{"compound": "ordered CdSi0.5Ge0.5P0.5As1.5", "space_group": "#1", "method": "r2SCAN", "cell volume V [Å³]": 191.2, "number of atoms in the cell": 8}
{"compound": "BIn3P2Sb2", "space_group": "#25", "method": "PBEsol", "cell volume (8 atoms) [Å³]": 202.3}
{"compound": "PbSi3C2Ge2", "space_group": "Pm", "method": "SevenNet-l3i5 (machine-learned potential)", "remark": "doubtful: it relaxed to a cell whose proportions differ from the given one's by over 8%", "unit cell volume (Z = 1) [Å³]": 141.0, "volume per atom [Å³]": 17.63}
{"compound": "N3Nb2V4", "space_group": "#5", "method": "PET-OMat-S (machine-learned potential)", "cell volume V [Å³]": 211.1, "number of formula units Z": 2}
{"compound": "ordered TlI1.5Br0.5", "space_group": "#107", "method": "r2SCAN+rVV10", "volume of the unit cell (12 atoms) [Å³]": 480.6}
{"compound": "B2 nickel monoaluminide", "space_group": "#221", "method": "SCAN", "cell volume V (2 atoms) [Å³]": 23.18}
{"compound": "As2K2MgZn", "space_group": "#115", "method": "r2SCAN", "cell volume V [Å³]": 152.0, "number of formula units Z": 1}
{"compound": "hexagonal cadmium selenide", "method": "r2SCAN", "unit cell volume [Å³]": 116.0, "number of atoms in the cell": 4}
{"compound": "Cd4Se3Te3Zn2", "space_group": "#8", "method": "PBEsol", "unit-cell volume (Z = 2) [Å³]": 694.3, "volume per atom [Å³]": 28.93}
{"compound": "CoCuGa3Ni", "space_group": "#10", "method": "r2SCAN", "conventional cell volume (Z = 1) [Å³]": 84.90}
{"compound": "Ag2InY6", "space_group": "#71", "method": "r2SCAN", "unit cell volume [Å³]": 1020, "number of atoms in the cell": 36}
{"compound": "Li9NTe3", "space_group": "#221", "method": "r2SCAN", "unit cell volume (Z = 1) [Å³]": 224.0}
{"compound": "Ge5SSeTe3", "space_group": "Cm", "method": "r2SCAN", "cell volume [Å³]": 518.8, "number of formula units Z": 2}
{"compound": "GaYZn", "space_group": "#194", "method": "PBEsol", "volume of the conventional unit cell (6 atoms) [Å³]": 117.0}
{"compound": "Ag3NaS3SeZr", "space_group": "#160", "method": "r2SCAN+rVV10", "unit cell volume (hexagonal axes, 27 atoms) [Å³]": 683.6}
{"compound": "Co2CCl2", "space_group": "P-3m1", "method": "rVV10", "unit cell volume [Å³]": 69.68, "number of formula units Z": 1}